Calculated properties

formula & symmetry & functional & linear specific heat coefficient [mJ/(mol K²)] \\
\hline
Hf2Cu & I4/mcm & PBEsol with the coupling to phonons & 21.13 \\